With B3LYP, we obtain for Zr3GeO8 [#121] a calculated maximum gap around the Fermi energy of 6.093 eV and a calculated ε(lowest unoccupied) − ε(highest occupied) of 6.093 eV.